Calculated properties

When tetragonal Sr₂Pd₄SnBi₃ (P4̄m2) is calculated with r2SCAN+rVV10, the real part ε_1 of the complex permittivity for 633 nm light is -7.2 and the imaginary relative permittivity (2nk) at 633 nm is 7.6.

We ran r²SCAN on Ca4AlSn3 (I4/mcm) and found that its real part ε_1 of the complex permittivity for 633 nm light is 10 and its imaginary relative permittivity (2nk) at 633 nm is 18.

We ran r²SCAN on tetragonal Zr₂Au₂In (P4/mbm) and found that its real part ε_1 of the complex permittivity for 633 nm light is 2.8 and its imaginary relative permittivity (2nk) at 633 nm is 22.

We ran r²SCAN on tetragonal ScPt₉Sn₂ (P4/mmm) and found that its real part ε_1 of the complex permittivity for 633 nm light is 21 and its imaginary relative permittivity (2nk) at 633 nm is 35.